DFT results

When MnNbTa (Ima2, No. 46) is calculated with DFT (r2SCAN), the cell volume is 190.5 Å³ and the number of formula units Z is 4. When HgNaSe (C2/m, No. 12) is calculated with DFT-PBEsol, the conventional cell volume is 329.6 Å³, the number of atoms in the cell is 12 and the volume per atom is 27.46 Å³.